Calculated properties

compound	space group	functional	remark	result
In4PSb3	Amm2	r2SCAN	-	volume of the conventional unit cell (16 atoms) 523.4 Å³; volume per atom 32.71 Å³
B20 PtAl	No. 198	PBEsol	-	volume of the conventional unit cell 115.4 Å³; number of atoms in the cell 8
V6FeAu	Pm-3	PBE	-	volume of the conventional unit cell (8 atoms) 108.0 Å³
pyrochlore Tm$_{2}$Mn$_{2}$O$_{7}$	-	r²SCAN+U	-	volume of the conventional unit cell 944.2 Å³; number of atoms in the cell 88
Ba$_{4}$Hf$_{2}$Zr$_{2}$S$_{11}$O	No. 139	PBE	-	volume of the conventional unit cell (Z = 2) 989.4 Å³
BeSnAsP	No. 9	r²SCAN+rVV10	-	volume of the conventional unit cell (Z = 4) 333.1 Å³
Cr$_{2}$VO$_{6}$	No. 4	r²SCAN+U	-	volume of the conventional unit cell (18 atoms) 174.6 Å³
BiSbSeTe$_{2}$	No. 8	PBE+D3(BJ)	-	volume of the conventional unit cell (20 atoms) 616.2 Å³
elemental rubidium	No. 229	PW91	-	volume of the conventional unit cell (2 atoms) 148.1 Å³
stannite copper cadmium germanium selenide	-	r²SCAN+rVV10	-	volume of the conventional unit cell (Z = 2) 364.2 Å³; volume per atom 22.76 Å³
hcp yttrium	-	HSEsol	-	volume of the conventional unit cell (2 atoms) 65.68 Å³
GeVCSn	P3m1	PBEsol	-	volume of the conventional unit cell (Z = 2) 143.9 Å³; volume per atom 17.99 Å³
ordered Mg$_{0.75}$Hg$_{0.25}$	No. 221	PBEsol	-	volume of the conventional unit cell (4 atoms) 82.59 Å³; volume per atom 20.65 Å³
URhC2	P4/nmm	r2SCAN	-	volume of the conventional unit cell (8 atoms) 101.0 Å³; volume per atom 12.62 Å³
AgAuY$_{2}$O$_{4}$	No. 187	PBEsol	-	volume of the conventional unit cell (Z = 1) 129.3 Å³; volume per atom 16.16 Å³
BaEuZn$_{2}$O$_{2}$Se$_{2}$	No. 156	r2SCAN	-	volume of the conventional unit cell (Z = 1) 172.2 Å³
Os$_{2}$HfIn	No. 225	r2SCAN	-	volume of the conventional unit cell (16 atoms) 269.4 Å³; volume per atom 16.84 Å³
TaIrO$_{4}$	No. 12	PBEsol	-	volume of the conventional unit cell (Z = 4) 314.0 Å³
ZrTiZn	No. 107	N12	-	volume of the conventional unit cell 107.4 Å³; number of formula units Z 2
Mn4Pd2AlBi	Cm	revPBE	not the ground state	volume of the conventional unit cell 270.1 Å³; number of formula units Z 2; volume per atom 16.88 Å³
lithium zinc arsenide	No. 186	PBEsol+D3(BJ)	-	volume of the conventional unit cell (6 atoms) 93.48 Å³
NiW$_{2}$	No. 225	SevenNet-l3i5 (machine-learned potential)	-	volume of the conventional unit cell (12 atoms) 192.3 Å³
Pb$_{4}$Sn$_{3}$Te$_{7}$	No. 12	PBE	-	volume of the conventional unit cell (28 atoms) 961.8 Å³
AlCrO4F	Pnna	r²SCAN+rVV10	-	volume of the conventional unit cell (Z = 8) 839.4 Å³; volume per atom 14.99 Å³